Computed values

| formula | space group | method | result |
|---|---|---|---|
| rhombohedral Sn4GeSTe4 | R3m | SevenNet-0 (machine-learned potential) | cell volume (hexagonal axes) 924.3 Å³; number of formula units Z 3; volume per atom 30.81 Å³ |
| orthorhombic Pd6PtAg5 | Immm | r2SCAN | cell volume 379.9 Å³; number of formula units Z 2; volume per atom 15.83 Å³ |